Calculated properties

formula & space group & system & theory & result & experimental value \\
\hline
Ca impurity in 250-nm-thick Ga21In15N36 with a doping concentration of 3 × 10¹⁶ cm⁻³ & - & - & HSE06 with charge correction, band edges from PBE+U shifted to HSE06 & defect level above the VBM 0.4775 eV & - \\
Ac2GeMgO6 & Fm-3m, #225 & - & HSE06 & calculated direct band gap 5.50 eV & - \\
ordered MoSb0.5P0.5 & P-6m2, #187 & - & GGA-PBEsol & minimum optical phonon frequency ω_min at the Γ point (imaginary modes negative) 165.6 cm-1; phonon-limited in-plane resistivity ρab at 300 K 28.00 micro-ohm cm; phonon-induced electrical resistivity in the c direction at 300 K 15.62 micro-ohm cm; λe-ph 0.429; electronic mean free path at T = 300 K 4.874 nm & - \\
B2F7Tl & Pa-3, #205 & - & r2SCAN0 & average volume per atom 15.0 Å³/atom & - \\
FePTa4 & I422, #97 & - & r²SCAN & largest atom-resolved magnetic moment 1.65 μB; magnetization 0.00 T; absolute value of the spin polarization at EF 0.0 %; E(lowest non-FM order) − E(FM) -62 meV per magnetic atom & - \\
BaCd3F8 & Pm-3m, #221 & - & GGA-PBEsol & calculated bandgap energy 3.27 eV & - \\
Cl2Tl & I4_1/a, #88 & - & r2SCAN+rVV10 & average volume per atom 30.5 Å³/atom & - \\
TlCrSe2 & R-3m & - & r²SCAN & largest atom-resolved magnetic moment 3.01 μB; magnetization 0.37 T; absolute value of the spin polarization at EF 77 %; E(lowest non-FM order) − E(FM) 4 meV per magnetic atom & - \\
rock-salt ClCs & Fm-3m, #225 & - & GGA-PBE & static dielectric constant κ 6.5 & ClCs (Pm-3m): static permittivity = 7.2 (infrared reflectivity oscillator fit) \\
HfRuP & P-62m & - & r²SCAN & theoretical density 11.55 g/cm3; energy relative to competing phases 14 meV per atom; atomisation energy per atom 6.49 eV/atom; D(EF) 0.70 per eV per atom & - \\
AgCu2Ni & R3m, #160 & -1% uniaxial strain parallel to [0001] & GGA-PBE & N(E) within ~0.2 eV of EF 0.568 states/eV per atom; mean Fermi velocity ⟨vF⟩ 5.188 10⁵ m/s; energy relative to the unstrained structure 0.752 meV per atom; uniaxial stress (+ tensile, − compressive) -1.760 GPa & - \\
Mg4CdSe5 & I-4 & - & HSEsol & E_form -1.27 eV/atom & - \\